DFT results

1. Ba2InBi2 [Cmc21]: r2SCAN+rVV10 energy above the hull (EAH) 70 meV per atom, cohesive energy of the solid 3.31 eV atom⁻¹, electronic DOS g(E_F) 0.37 per eV per atom, unrenormalised electronic heat capacity coefficient 4.40 mJ/(mol K²), theoretical density 6.44 g/cm3, formation enthalpy with spin-orbit coupling -0.869 eV atom⁻¹
2. CaNiN [P42/mmc]: PBEsol+DMFT Sommerfeld coefficient γ 5.322 mJ/(mol K²)
3. amorphous Si69P17Ca14 oxide: r2SCAN+rVV10 (remark: a learned potential made the glass) vibrational entropy (300 K) 1.82 k_B per atom, E_ZPE 101 meV per atom
4. Sr2CaTe3 [P-3m1]: r2SCAN+rVV10 C_V at 50 K 75.0 J/(mol K), C_V at 100 K 121.8 J/(mol K), C_V at 200 K 141.6 J/(mol K), C_V at 298 K 145.8 J/(mol K), C_V at 600 K 148.8 J/(mol K), C_V at 1000 K 149.4 J/(mol K)
5. CoAlO3 [R-3]: r2SCAN+U C_V at 50 K 2.0 J/(mol K), C_V at 100 K 15.0 J/(mol K), C_V at 200 K 53.0 J/(mol K), C_V at 298 K 80.0 J/(mol K), C_V at 600 K 110.5 J/(mol K), C_V at 1000 K 119.0 J/(mol K)
6. Ag6Zn3Ga2 [P-1]: r2SCAN energy above the hull (EAH) 39 meV per atom, cohesive energy of the solid 2.48 eV atom⁻¹, electronic DOS g(E_F) 0.25 per eV per atom, unrenormalised electronic heat capacity coefficient 6.5 mJ/(mol K²), theoretical density 9.05 g/cm3
7. PtAg3 [C2/m]: r2SCAN energy above the hull (EAH) 19 meV per atom, cohesive energy of the solid 3.60 eV atom⁻¹, electronic DOS g(E_F) 0.32 per eV per atom, unrenormalised electronic heat capacity coefficient 3.00 mJ/(mol K²), theoretical density 12.95 g/cm3, formation enthalpy with spin-orbit coupling -0.011 eV atom⁻¹
8. TaRh2 [Cmcm]: PBEsol+DMFT Sommerfeld coefficient γ 5.373 mJ/(mol K²)
9. Y2Nb4Zn3C3 [C2/c]: r2SCAN energy above the hull (EAH) 29 meV per atom, cohesive energy of the solid 5.65 eV atom⁻¹, electronic DOS g(E_F) 0.43 per eV per atom, unrenormalised electronic heat capacity coefficient 12.1 mJ/(mol K²), theoretical density 6.85 g/cm3
10. A15 Cr3Pt: PBEsol+DMFT Sommerfeld coefficient γ 22.796 mJ/(mol K²)
11. Hf4InGaN2 [P-6m2]: r2SCAN energy above the hull (EAH) 24 meV per atom, cohesive energy of the solid 6.21 eV atom⁻¹, electronic DOS g(E_F) 0.26 per eV per atom, unrenormalised electronic heat capacity coefficient 4.96 mJ/(mol K²), theoretical density 11.98 g/cm3, formation enthalpy with spin-orbit coupling -1.178 eV atom⁻¹
12. Ni8SnGe [C2/m], on the lattice of Pd8SnGe: PBEsol+DMFT Sommerfeld coefficient γ 83.55 mJ/(mol K²)